Calculated properties

NbP$_2$ (Cmc2$_1$, orthorhombic) by r2SCAN meta-GGA -> compression modulus 149 GPa